crystal; space group; functional; result
BaSn3S4; #14; r2SCAN+rVV10; volume of the unit cell (Z = 4) 844.8 Å³
Rb2KFeF5; #25; HSE; "volume of the unit cell 167.2 Å³; number of formula units Z 1; volume per atom 18.58 Å³"